1. Ag₃Au₂Zn₂ (Immm): r²SCAN Vzz(Zn) 5.56 ×10²¹ V/m², Zn quadrupolar asymmetry parameter ηQ 0.61, size of the Zn NMR quadrupolar coupling CQ 16.4 MHz, highest nuclear quadrupole resonance frequency of zinc 4.63 MHz